r²SCAN+rVV10 run on Be6Te4I3Br in I-42d, No. 122 finished: volume of the conventional unit cell (112 atoms) = 2841 Å³, volume per atom = 25.37 Å³
r²SCAN run on Ta2N3 in Cmcm, No. 63 finished: volume of the conventional unit cell = 209.2 Å³, number of atoms in the cell = 20
LDA run on xenotime yttrium orthophosphate in I4_1/amd, No. 141 finished: volume of the conventional unit cell (Z = 4) = 276.8 Å³, volume per atom = 11.54 Å³
r²SCAN run on Y6P5F in C2/m, No. 12 finished: volume of the conventional unit cell = 528.2 Å³, number of atoms in the cell = 24
r²SCAN+rVV10 run on Rh2PtSe5 in P-1, No. 2 finished: volume of the conventional unit cell = 1555 Å³, number of formula units Z = 10
r²SCAN run on IrNiCaSi2 in I-4m2, No. 119 finished: volume of the conventional unit cell = 158.8 Å³, number of formula units Z = 2, volume per atom = 15.88 Å³
r²SCAN+U run on CsVS2O8 in P-3, No. 147 finished: volume of the conventional unit cell (12 atoms) = 183.7 Å³
r²SCAN+rVV10 run on chalcopyrite-ordered GaInAs2 finished: volume of the conventional unit cell = 402.6 Å³, number of formula units Z = 4
r²SCAN run on CuIn2O4 in I4/mmm, No. 139 finished: volume of the conventional unit cell = 160.2 Å³, number of atoms in the cell = 14
LDA run on NiMg in P4/mmm, No. 123 finished: volume of the conventional unit cell (2 atoms) = 26.03 Å³, volume per atom = 13.01 Å³
r²SCAN+rVV10 run on Bi2Sr5Se2S6 in P-3m1, No. 164 finished: volume of the conventional unit cell = 413.0 Å³, number of atoms in the cell = 15
GGA-PBEsol run on As2S2Se in Immm, No. 71 finished: volume of the conventional unit cell (Z = 2) = 212.3 Å³
r²SCAN+rVV10 run on NiSO3·5H2O in P1, No. 1 finished: volume of the conventional unit cell = 157.8 Å³, number of atoms in the cell = 20
PET-OMat-S (machine-learned potential) run on PdNiZn2 in Pmmm finished: volume of the conventional unit cell = 53.05 Å³, number of atoms in the cell = 4
PET-OMat-S (machine-learned potential) run on Cu2CdGeS2Te2 in Fmm2 finished: volume of the conventional unit cell = 787.8 Å³, number of atoms in the cell = 32
PBE+D3 run on Ba3Tb2P4S16 in Pbcn finished: volume of the conventional unit cell (100 atoms) = 2430 Å³, volume per atom = 24.30 Å³
r²SCAN+rVV10 run on PuU2Tl3S6 in C2/m, No. 12 finished: volume of the conventional unit cell = 644.6 Å³, number of formula units Z = 2
PET-OMAD-S (machine-learned potential) run on Ga7NP6 in I-4m2 finished: volume of the conventional unit cell = 521.4 Å³, number of formula units Z = 2, volume per atom = 18.62 Å³
LAK run on Mn3Fe3Sn2 in P4mm (remark: doubtful) finished: volume of the conventional unit cell (8 atoms) = 130.6 Å³
rVV10 run on carbon dioxide-I (remark: doubtful: two programs disagree under rVV10) finished: volume of the conventional unit cell (12 atoms) = 167.0 Å³
r²SCAN run on RbCuF4 in Immm finished: volume of the conventional unit cell = 396.5 Å³, number of formula units Z = 4
GGA-PBEsol run on Ti4CdAu in Pmmn finished: volume of the conventional unit cell (Z = 2) = 203.9 Å³
r²SCAN run on GaNaTe2 in C2/m, No. 12 finished: volume of the conventional unit cell = 220.8 Å³, number of atoms in the cell = 8
r²SCAN run on BaSi4O9 in P-6c2, No. 188 finished: volume of the conventional unit cell = 344.1 Å³, number of formula units Z = 2, volume per atom = 12.29 Å³